PBEsol+DMFT gives the (100) surface plane of H2V2O5 in No. 12 (6.0 Å thick film) an electronic heat capacity coefficient γ of 79.326 mJ/(mol K²).
PBEsol+DMFT predicts that Ca2SrCuO4 in Cmmm (on the lattice of Ca2CdCuO4) has an electronic heat capacity coefficient γ of 1.544 mJ/(mol K²).
PBEsol+DMFT predicts that ScV2Ga4 in No. 139 (at 8 GPa) has an electronic heat capacity coefficient γ of 10.381 mJ/(mol K²).
PBEsol+DMFT predicts that manganese diantimonide (MnSb2) in No. 58 has an electronic heat capacity coefficient γ of 46.98 mJ/(mol K²).